Simulation summary

B2 cobalt aluminide (Pm-3m, cubic) was studied in SCAN, where its unit cell volume (2 atoms) equals 22.24 Å³.
CsRb3Cl2Br2 (I4/mmm) was studied in PBE, where its unit cell volume equals 677.9 Å³ and its number of atoms in the cell equals 16.
Sc7Rh2Te2 (Imm2) was studied in r2SCAN, where its unit cell volume equals 484.9 Å³ and its number of formula units Z equals 2.
Within SevenNet-0 (machine-learned potential), MoWRh3Co3 (P-4m2) is found to have a unit cell volume of 105.8 Å³ and a number of formula units Z of 1.
Within MACE-MPA-0 (machine-learned potential), RbGeBrI2 (Cm) is found to have a unit cell volume (10 atoms) of 442.2 Å³ and a volume per atom of 44.22 Å³.
BiCaO2Br (P2_1/m, monoclinic) was studied in r2SCAN+rVV10, where its unit cell volume (Z = 2) equals 206.7 Å³.
Sn2Na2O3 (I2_13, cubic) was studied in r2SCAN+rVV10, where its unit cell volume equals 450.0 Å³ and its number of formula units Z equals 4.
Within MACE-MPA-0 (machine-learned potential), Hf8Ni3Ge (P422) is found to have a unit cell volume (Z = 1) of 221.7 Å³.
Within PBEsol, ordered ZnSe0.25S0.75 (P-43m, cubic) is found to have a unit cell volume (8 atoms) of 160.0 Å³.
ferruccite (sodium fluoroborate) was studied in r2SCAN-L, where its unit cell volume (Z = 4) equals 274.6 Å³.
ordered Si0.5Ge0.5O2 (P2_1, monoclinic) was studied in PBE, where its unit cell volume (12 atoms) equals 189.5 Å³ and its volume per atom equals 15.79 Å³.
Within r2SCAN, CdCaSrBa2 (P4/mmm, tetragonal) is found to have a unit cell volume of 278.4 Å³ and a number of atoms in the cell of 5.
Within MS0, NbGaPb2O6 (Fm-3m, cubic) is found to have a unit cell volume of 501.9 Å³, a number of atoms in the cell of 40 and a volume per atom of 12.55 Å³.
Within MACE-MPA-0 (machine-learned potential), SnInAg6 (P4/mmm, tetragonal) is found to have a unit cell volume (8 atoms) of 154.2 Å³.
Within r2SCAN+rVV10, molybdenum disulphide (P6_3mc, hexagonal) is found to have a unit cell volume of 106.8 Å³ and a number of formula units Z of 2.
Within PBE, CsKSe (R-3m) is found to have a unit cell volume (hexagonal axes) of 811.6 Å³ and a number of formula units Z of 6.